Calculated properties

| formula | symmetry | functional | result |
|---|---|---|---|
| TiNb2V intermetallic | P4/mmm, tetragonal | r2SCAN | formation energy relative to the convex hull 73 meV atom⁻¹; crystal binding energy relative to isolated atoms 5.51 eV/atom; N(EF) 1.20 per eV per atom; unenhanced Sommerfeld coefficient γ 11.32 mJ/(mol K²); ρ 6.99 g/cc |
| Au2SnBi intermetallic | Pm, monoclinic | r2SCAN | formation energy relative to the convex hull 44 meV atom⁻¹; crystal binding energy relative to isolated atoms 3.13 eV/atom; N(EF) 0.43 per eV per atom; unenhanced Sommerfeld coefficient γ 4.08 mJ/(mol K²); ρ 12.81 g/cc; E_form (SOC) 0.002 eV/atom |
| TiFeRuAl intermetallic | F-43m, cubic | r2SCAN | formation energy relative to the convex hull 56 meV atom⁻¹; crystal binding energy relative to isolated atoms 5.35 eV/atom; N(EF) 0.28 per eV per atom; unenhanced Sommerfeld coefficient γ 2.64 mJ/(mol K²); ρ 7.20 g/cc |
| yttrium copper germanide YCuGe3 | P2/m, monoclinic | r2SCAN | formation energy relative to the convex hull 74 meV atom⁻¹; crystal binding energy relative to isolated atoms 4.34 eV/atom; N(EF) 0.19 per eV per atom; unenhanced Sommerfeld coefficient γ 2.20 mJ/(mol K²); ρ 6.56 g/cc |
| Zr8Al2C3N3 | P-3m1 | r2SCAN | formation energy relative to the convex hull 62 meV atom⁻¹; crystal binding energy relative to isolated atoms 6.85 eV/atom; N(EF) 0.28 per eV per atom; unenhanced Sommerfeld coefficient γ 10.7 mJ/(mol K²); ρ 6.06 g/cc |
| calcium silver germanide Ca3Ag2Ge4 | C2/m, monoclinic | r2SCAN | formation energy relative to the convex hull 39 meV atom⁻¹; crystal binding energy relative to isolated atoms 3.56 eV/atom; N(EF) 0.46 per eV per atom; unenhanced Sommerfeld coefficient γ 9.90 mJ/(mol K²); ρ 5.09 g/cc |
| YMg3Au2 | Pmc21 | r2SCAN | formation energy relative to the convex hull 3 meV atom⁻¹; crystal binding energy relative to isolated atoms 3.31 eV/atom; N(EF) 0.46 per eV per atom; unenhanced Sommerfeld coefficient γ 6.48 mJ/(mol K²); ρ 7.23 g/cc; E_form (SOC) -0.645 eV/atom |
| Ti2TaMn2 | Cmcm | r2SCAN | formation energy relative to the convex hull 22 meV atom⁻¹; crystal binding energy relative to isolated atoms 4.84 eV/atom; N(EF) 0.54 per eV per atom; unenhanced Sommerfeld coefficient γ 6.35 mJ/(mol K²); ρ 9.02 g/cc; E_form (SOC) -0.088 eV/atom |